Computed values

FeON in I4/mmm, at 300 K
functional: r2SCAN meta-GGA
phonon thermal conductivity in the a direction inside one 100 nm grain: 7.9 W/(m K)
lattice thermal conductivity κ$_{L}$ of an individual 100 nm crystallite along the b axis: 7.9 W/(m K)
κ$_{L}$ along c in a single 100 nm grain: 5.0 W/(m K)

rhombohedral LaCa$_{4}$ in R-3m, No. 166, (11-20) face, d$_{slab}$ = 5.7 Å
functional: r2SCAN+SOC
computed energy band gap: 0.0 eV

Rb4PbCu3F12 in Im-3m
functional: r2SCAN+U
V$_{zz}$(Rb): 5.48 ×10²¹ V/m²
asymmetry parameter η of the Rb EFG tensor: 0.00
absolute value of eQV_zz/h at the rubidium nucleus: 17.7 MHz
highest ν$_{NQR}$(Rb): 8.85 MHz
V$_{zz}$(Pb): 0.00 ×10²¹ V/m²
V$_{zz}$(Cu): 28.8 ×10²¹ V/m²

hexagonal NiFeP in P-62m, No. 189
functional: r2SCAN meta-GGA
d ln M/d ln V: 1.29
bulk modulus B: 168 GPa